Q: What does r²SCAN give for the (010) face of orthorhombic C₃Nb₂Zr (Immm) (9.0 Å thick film)?
A: The surface energy is 1.49 J/m2.

Q: What does r2SCAN with spin–orbit coupling give for rhombohedral Cu₃Ni₂Pt (R3̄m)?
A: The orbital moments (spins along a, Pt) is 0.021 μB.

Task: estimate the r²SCAN result for Hf3Ta3N (Fd-3m).
Answer: states at the Fermi level 0.89 per eV per atom

Q: What does r²SCAN give for triclinic Cu₄O₁₂P₃ (P1̄)?
A: The theoretical band gap is 0.39 eV.

Task: estimate the HSE result for trigonal CeCs₂HoSe₄ (P3̄m1) (remark: 4f levels left out).
Answer: theoretical least direct gap 2.89 eV

Q: What does r2SCAN+rVV10 give for rhombohedral KS₂Y (R3̄m)?
A: The highest phonon frequency is 324 cm-1, the highest longitudinal phonon frequency at gamma is 324 cm-1, the mean phonon frequency is 181 cm-1, the Debye temperature of the mean phonon frequency is 347 K, the widest phonon gap is 0 cm-1 and the zero point energy is 33.7 meV/atom.

Task: estimate the r²SCAN result for krieselite (Al₂F₂GeO₄).
Answer: percent change of axes for 1 percent of volume (a) 0.25, percent change of axes for 1 percent of volume (b) 0.36 and percent change of axes for 1 percent of volume (c) 0.39

Q: What does r2SCAN+rVV10 give for CuGeTe4 (C2/m)?
A: The reflectance (450 nm) is 67 %, the reflectance (550 nm) is 81 %, the reflectance (633 nm) is 85 % and the reflectance (650 nm) is 85 %.

Q: What does HSE06 with spin–orbit coupling give for electron transport in hexagonal Li₂O₂ (P6̄m2)?
A: The Seebeck coefficient at 600 K (doping 1e+18 per cm³) is -646 μV/K, the Seebeck coefficient at 600 K (doping 1e+19 per cm³) is -448 μV/K, the Seebeck coefficient at 600 K (doping 1e+20 per cm³) is -256 μV/K and the Seebeck coefficient at 600 K (doping 1e+21 per cm³) is -105 μV/K.

Task: estimate the r2SCAN+rVV10 result for P-3m1 Ta2C(10-10) on Pnma Nb2C(100).
Answer: work of separation 7.81 J/m², shortest distance across 2.19 Å and contact potential 0.364 eV

Task: estimate the HSE06 with spin–orbit coupling result for holes in CdIn4P4Se (R3m).
Answer: highest power factor over relaxation time (with a coefficient of at least 100 microvolt per K, 300 K) 4.7 ×10¹⁰ W/(m K² s)

Q: What does GGA-PBEsol give for tetragonal AlRu₂Y₃ (P4/mmm)?
A: The lowest optical phonon at the zone centre (negative if imaginary) is 75.91 cm⁻¹.

Q: What does r2SCAN+rVV10 give for the (001) face of tetragonal ErTl₇ (P4/mmm)?
A: The surface energy is 0.48 J/m2.

Q: What does r²SCAN give for orthorhombic Ru₃V₄W (Pmmm)?
A: The interband ε2 (3 eV) is 30 and the interband ε2 (5 eV) is 13.

Q: What does r²SCAN give for tetragonal AuCr₄V₅ (P4/mmm)?
A: The interband ε2 (0.5 eV) is 81, the interband ε2 (0.75 eV) is 46, the interband ε2 (1 eV) is 34, the interband ε2 (1.25 eV) is 28, the interband ε2 (1.5 eV) is 21 and the interband ε2 (2 eV) is 22.

Q: What does r2SCAN+rVV10 give for orthorhombic Bi₂Cs₂MnS₅ (Pnma)?
A: The hole mass (along b) is 3.8 m_e and the hole mass (along c) is 6.4 m_e.

Task: estimate the r²SCAN result for 2H-GeSi.
Answer: hole mass (in the ab plane) 0.31 m_e and hole mass (along c) 0.53 m_e

Q: What does r²SCAN give for α-Al₄C₄Si?
A: The mean linear thermal expansion (1300 K) is 7.6 ppm/K.

Task: estimate the r²SCAN result for rhombohedral Hg₇Se₆Te (R3m).
Answer: density 7.798 g/cm³, mean distance to the nearest neighbour 2.689 Å, lattice constant a 4.419 Å, lattice constant c 75.77 Å and mean distance from the Hg site to its 4 nearest neighbours 2.707 Å

Task: estimate the r²SCAN result for cubic Be₃Ni (Fm3̄m).
Answer: volume 8.3 Å³/atom

Q: What does r²SCAN give for Zr5Ti2In5 (C2/m)?
A: The field gradient Vzz (Ti) is 1.16 ×10²¹ V/m², the field gradient's asymmetry (Ti) is 0.42, the quadrupole coupling size (Ti) is 6.95 MHz and the highest NQR line (Ti) is 1.46 MHz.

Q: What does r2SCAN+U give for the (010) face of monoclinic AlO₈VW₂ (P2/c) (4 O termination above AlV)?
A: The moment within spheres of topmost atoms (V) is 1.58 μB and the moment within spheres of topmost atoms (W) is 0.38 μB.

Task: estimate the r²SCAN result for interstitial Hf diffusion in zinc-blende TeZn (doubly positive) (remark: this method missed its lab check).
Answer: migration barrier (in all three dimensions) 0.93 eV

Q: What does r²SCAN give for CsHS2O7 (P-1)?
A: The elastic constant (C11) is 29.7 GPa, the elastic constant (C12) is 7.4 GPa, the elastic constant (C13) is 8.7 GPa, the elastic constant (C22) is 24.3 GPa, the elastic constant (C23) is 4.5 GPa and the elastic constant (C33) is 16.4 GPa.